DFT results

DFT (r2SCAN) predicts that Fe–Al–Ta metallic glass (73 at.% Fe, 18 at.% Al and 9 at.% Ta) (remark: a learned potential made the glass) has a volumetric mass density of 7.948 g/cm^3, a mean coordination number ⟨r⟩ of 12.525, a mean bond length ⟨d⟩ of 2.640 Å and a ΔE_form of 0.035 eV per atom.
r²SCAN+rVV10 gives BiAgSr (Pnma) a ρ_calc of 7.79 g/cm^3, a decomposition energy (negative if stable) of 6 meV atom⁻¹, a crystal binding energy relative to isolated atoms of 3.25 eV per atom and a density of states at the Fermi energy of 0.01 per eV per atom.
DFT (r2SCAN) gives Hf2MgS4 (Fd-3m) a ρ_calc of 5.74 g/cm^3, a decomposition energy (negative if stable) of 88 meV atom⁻¹, a crystal binding energy relative to isolated atoms of 5.40 eV per atom and a density of states at the Fermi energy of 0.43 per eV per atom.
DFT (PBEsol) gives stishovite (SiO2) (P42/mnm) a ρ_calc of 4.228 g/cm^3, an avg. NN distance rNN of 1.768 Å, a lattice constant a of 4.194 Å, a unit-cell edge length c of 2.683 Å and a min. NN distance for Si of 1.768 Å. Measurements on it find a density of 4.29 g/cm³ (stishovite, from X-ray cell) and a = 4.179, c = 2.665 Å (stishovite, 298 K, X-ray diffraction).
hybrid DFT (HSE06) gives ScF3 (P63/mmc) a ρ_calc of 4.248 g/cm^3, an avg. NN distance rNN of 2.095 Å, a lattice constant a of 3.772 Å, a unit-cell edge length c of 6.468 Å and an average of the 11 shortest interatomic distances from the Sc site of 2.317 Å. In experiments on ScF3 (Pm-3m), the density is 2.5 g/cm³.
rev-vdW-DF2 predicts that Te2Se (P63mc) has a ρ_calc of 6.17 g/cm^3 and a decomposition energy (negative if stable) of 45 meV atom⁻¹.
DFT (r2SCAN) gives BaFeO3 (P4/mbm) a ρ_calc of 6.49 g/cm^3, a decomposition energy (negative if stable) of 65 meV atom⁻¹, a crystal binding energy relative to isolated atoms of 5.24 eV per atom and a density of states at the Fermi energy of 0.13 per eV per atom. Measurements on BaFeO3 (perovskite type) find a density of 6.303 g/cm³ (X-ray cell volume).
r²SCAN+rVV10 gives amorphous hafnium tantalum oxide (Ta/(Hf+Ta) = 0.13) (remark: a learned potential made the glass) a density d of 9.25 g/cm^3.